{"formula": "Ba₃As₂ (tribarium diarsenide)", "sg": "P3̄m1", "xc": "r2SCAN+rVV10", "C11 [GPa]": 58.2, "C12 [GPa]": 31.4, "C13 [GPa]": 22.6, "C33 [GPa]": 42.7, "C44 [GPa]": 20.4, "C14 [GPa]": -5.5}
{"formula": "Zn₂La₃Ge₄", "sg": "C2/m", "xc": "r2SCAN meta-GGA", "C44 [GPa]": 39.6, "C55 [GPa]": 34.9, "C66 [GPa]": 61.2, "C15 [GPa]": 2.4, "C25 [GPa]": -3.3, "C35 [GPa]": -6.0}
{"formula": "SmCuPb", "sg": "P63/mmc", "xc": "r2SCAN meta-GGA", "C11 [GPa]": 153, "C12 [GPa]": 60.9, "C13 [GPa]": 45.9, "C33 [GPa]": 83.3, "C44 [GPa]": 50.1}
{"formula": "C₇H₃Cl₂NO₄", "sg": "P1̄", "xc": "r2SCAN+rVV10", "C11 [GPa]": 17.7, "C12 [GPa]": 7.2, "C13 [GPa]": 12.9, "C22 [GPa]": 37.6, "C23 [GPa]": 12.3, "C33 [GPa]": 26.7}
{"formula": "KErO2", "sg": "R-3m", "xc": "r2SCAN meta-GGA", "C11 [GPa]": 218, "C12 [GPa]": 58.4, "C13 [GPa]": 38.5, "C33 [GPa]": 158, "C44 [GPa]": 39.4, "C14 [GPa]": 6.2}
{"formula": "C₄H₈N₄", "sg": "P2₁/c", "xc": "r2SCAN+rVV10", "C11 [GPa]": 36.4, "C12 [GPa]": 8.9, "C13 [GPa]": 7.9, "C22 [GPa]": 13.9, "C23 [GPa]": 9.4, "C33 [GPa]": 21.1}
{"formula": "Bi₂Te₃ (dibismuth tritelluride)", "sg": "Fmm2", "xc": "r2SCAN+rVV10", "remark": "elastically unstable", "C11 [GPa]": 59.3, "C12 [GPa]": 20.3, "C13 [GPa]": 21.0, "C22 [GPa]": 35.6, "C23 [GPa]": 11.2, "C33 [GPa]": 53.7}
{"formula": "YScO₃ (yttrium orthoscandate)", "sg": "Ibca", "xc": "r2SCAN meta-GGA", "C11 [GPa]": 238, "C12 [GPa]": 119, "C13 [GPa]": 117, "C22 [GPa]": 250, "C23 [GPa]": 119, "C33 [GPa]": 256}
{"formula": "Al₃CuP₂Se₂", "sg": "P4̄m2", "xc": "r2SCAN meta-GGA", "C11 [GPa]": 146, "C12 [GPa]": 36.2, "C13 [GPa]": 62.6, "C33 [GPa]": 113, "C44 [GPa]": 49.6, "C66 [GPa]": 26.3}
{"formula": "Zn2Cr2O7", "sg": "Cm", "xc": "r2SCAN+U", "C44 [GPa]": 53.6, "C55 [GPa]": 35.5, "C66 [GPa]": 28.6, "C15 [GPa]": 29.4, "C25 [GPa]": 15.9, "C35 [GPa]": 20.4}
{"formula": "AlMoW₂", "sg": "Ama2", "xc": "r2SCAN meta-GGA", "C44 [GPa]": 182, "C55 [GPa]": 122, "C66 [GPa]": 122}
{"formula": "AuY₅Se₄", "sg": "I4/m", "xc": "r2SCAN meta-GGA", "C16 [GPa]": 17.8}
{"formula": "Nb3Fe", "sg": "Pm-3n", "xc": "r2SCAN meta-GGA", "C11 [GPa]": 331, "C12 [GPa]": 93.2, "C44 [GPa]": 54.1}
{"formula": "C₂H₉BKN", "sg": "P2₁/c", "xc": "r2SCAN+rVV10", "C11 [GPa]": 22.0, "C12 [GPa]": 3.8, "C13 [GPa]": 6.0, "C22 [GPa]": 18.2, "C23 [GPa]": 13.0, "C33 [GPa]": 18.9}
{"formula": "SnPt₆Ba₂P", "sg": "C2/m", "xc": "r2SCAN meta-GGA", "C11 [GPa]": 146, "C12 [GPa]": 84.8, "C13 [GPa]": 86.3, "C22 [GPa]": 150, "C23 [GPa]": 92.8, "C33 [GPa]": 154}
{"formula": "C₂₄H₂₈B₂CaN₁₆O₂", "sg": "P1̄", "xc": "r2SCAN+rVV10", "C24 [GPa]": 0.8, "C25 [GPa]": 2.2, "C26 [GPa]": -2.1, "C34 [GPa]": -3.5, "C35 [GPa]": 4.7, "C36 [GPa]": -2.4}
{"formula": "C₂₈H₈F₁₀S₄", "sg": "P1̄", "xc": "r2SCAN+rVV10", "C24 [GPa]": -1.2, "C25 [GPa]": -1.6, "C26 [GPa]": -0.1, "C34 [GPa]": 11.8, "C35 [GPa]": 15.9, "C36 [GPa]": 2.3}
{"formula": "Li₄O₃H₃Cl", "sg": "P2₁/m", "xc": "r2SCAN meta-GGA", "C44 [GPa]": 8.3, "C55 [GPa]": 9.3, "C66 [GPa]": 16.7, "C15 [GPa]": 6.9, "C25 [GPa]": 2.6, "C35 [GPa]": 7.0}
{"formula": "C₇H₆Cl₂N₂S", "sg": "P1̄", "xc": "r2SCAN+rVV10", "C45 [GPa]": 2.8, "C46 [GPa]": -0.8, "C56 [GPa]": -0.3}
{"formula": "ZnRu₄Zr₃", "sg": "R3̄m", "xc": "r2SCAN meta-GGA", "C11 [GPa]": 304, "C12 [GPa]": 135, "C13 [GPa]": 137, "C33 [GPa]": 306, "C44 [GPa]": 77.4, "C14 [GPa]": 6.0}
{"formula": "Sr2Ag2BiSb", "sg": "P-6m2", "xc": "r2SCAN+rVV10", "C11 [GPa]": 114, "C12 [GPa]": 43.9, "C13 [GPa]": 21.6, "C33 [GPa]": 53.9, "C44 [GPa]": 25.8}
{"formula": "PdSiTe₄", "sg": "C2/m", "xc": "r2SCAN+rVV10", "C46 [GPa]": -7.8}
{"formula": "C₁₀H₁₁CrNO₂", "sg": "P2₁/m", "xc": "r2SCAN+rVV10", "C46 [GPa]": -0.2}
{"formula": "Y2ScZrN4", "sg": "P2/m", "xc": "r2SCAN meta-GGA", "C44 [GPa]": 155, "C55 [GPa]": 154, "C66 [GPa]": 146, "C15 [GPa]": -4.1, "C25 [GPa]": 2.7, "C35 [GPa]": -1.6}
{"formula": "NiF₃ (nickel(III) fluoride)", "sg": "C2/m", "xc": "r2SCAN+U+rVV10", "C11 [GPa]": 121, "C12 [GPa]": 43.5, "C13 [GPa]": 17.9, "C22 [GPa]": 117, "C23 [GPa]": 8.1, "C33 [GPa]": 37.7}
{"formula": "GaRhLa₂", "sg": "P2₁/m", "xc": "r2SCAN meta-GGA", "C44 [GPa]": 7.2, "C55 [GPa]": 19.8, "C66 [GPa]": 9.6, "C15 [GPa]": 10.0, "C25 [GPa]": 5.5, "C35 [GPa]": 4.4}
{"formula": "PdY₃N", "sg": "Cmcm", "xc": "r2SCAN meta-GGA", "C11 [GPa]": 161, "C12 [GPa]": 63.3, "C13 [GPa]": 63.6, "C22 [GPa]": 155, "C23 [GPa]": 64.8, "C33 [GPa]": 136}
{"formula": "ZrTi4Ir", "sg": "C2/m", "xc": "r2SCAN meta-GGA", "C44 [GPa]": 65.9, "C55 [GPa]": 68.6, "C66 [GPa]": 70.9, "C15 [GPa]": 8.5, "C25 [GPa]": -9.2, "C35 [GPa]": -18.2}
{"formula": "NiCaSi", "sg": "P4/nmm", "xc": "r2SCAN meta-GGA", "C11 [GPa]": 156, "C12 [GPa]": 25.7, "C13 [GPa]": 43.8, "C33 [GPa]": 85.1, "C44 [GPa]": 41.7, "C66 [GPa]": 42.7}
{"formula": "gamma-YPS", "xc": "r2SCAN meta-GGA", "C46 [GPa]": -31.8}
{"formula": "BiGaCa₂As", "sg": "P2₁/m", "xc": "r2SCAN+rVV10", "C11 [GPa]": 44.2, "C12 [GPa]": 24.3, "C13 [GPa]": 28.6, "C22 [GPa]": 83.1, "C23 [GPa]": 21.4, "C33 [GPa]": 54.2}
{"formula": "AlScLa₂O₆", "sg": "P2₁/c", "xc": "r2SCAN meta-GGA", "C11 [GPa]": 337, "C12 [GPa]": 120, "C13 [GPa]": 132, "C22 [GPa]": 283, "C23 [GPa]": 99.7, "C33 [GPa]": 293}